GGA-PBEsol run on NiPtAl (I4mm, no. 107) finished: average volume per atom = 12.8 Å³ per atom
GGA-PBEsol run on CsCl-type LiHg (Pm-3m) finished: theoretical density = 9.957 g/cc, average nearest-neighbor distance = 2.822 angstrom, cell length a = 3.259 angstrom, ⟨dNN⟩ (Hg site, 8-fold coordination) = 2.822 angstrom; vs lab value: a = 3.287 Å (CsCl type)
PBEsol, for the best-conducting or the mean polarisation run on Zr3InC (Pm-3m, no. 221), wavelength: 450, thickness: 10 finished: lowest plasmon resonance energy (max-conductivity or avg. polarization) = 16.01 eV
r2SCAN+rVV10 run on TlBi3O4I2 (Amm2, no. 38) finished: theoretical density = 8.46 g/cc, signed distance to the hull of all other phases (positive above) = 22 meV per atom, cohesive energy (E_coh) = 3.58 eV per atom
r²SCAN run on NaAg2 (Fd-3m, no. 227) (remark: doubtful: it includes the strain energy of another functional's geometry) finished: enthalpy of formation = -0.08 eV per atom
HSE run on Cu2MgO2 (P41212) finished: enthalpy of formation = -1.35 eV per atom
an optimally tuned hybrid with spin-orbit coupling run on ZnBe2N2 (Amm2, no. 38) finished: calculated band gap Eg = 3.95 eV
r2SCAN+U run on rock-salt EuS (Fm-3m, no. 225), U: 6.6, valence: 2 finished: uppermost filled 4f level position calculated with r2SCAN + Hubbard U = -0.9 eV, bottom of the unoccupied 4f states (r2SCAN+U) = 10.8 eV
r²SCAN run on Sr2YInTe4 (C2/m, no. 12) finished: theoretical density = 5.20 g/cc, signed distance to the hull of all other phases (positive above) = 54 meV per atom, cohesive energy (E_coh) = 3.96 eV per atom
PBEsol with the coupling to phonons run on LuRu2Ge2 (I4/mmm, no. 139) finished: Sommerfeld coefficient = 8.75 mJ/(mol K²)
r²SCAN run on NaCaAu2P2 (P-3m1) finished: magnetization M = 0.00 μ_B/atom
GLLB-SC run on ordered GeS0.2Te0.8 (Cm, no. 8), +2.4% biaxial strain in the (001) plane finished: calculated minimum direct band gap = 1.009 eV
PET-OMat-S+D3(BJ) (machine-learned potential) run on WSSe, sheet, two layers, turned 180°, Se over a hollow finished: bilayer binding energy = 0.514 J/m2
r²SCAN run on Ti3Pt3ZnSb2 (Cc, no. 9) finished: theoretical density = 10.01 g/cc, signed distance to the hull of all other phases (positive above) = -30 meV per atom, cohesive energy (E_coh) = 5.05 eV per atom
r2SCAN+rVV10 run on La2Os2I (P63/mmc, no. 194) finished: average volume per atom = 28.7 Å³ per atom
PBE+D3(BJ) run on ZrSnSe4 (C2/m, no. 12), sheet, 1 layer finished: cleaving energy = 0.38 J/m2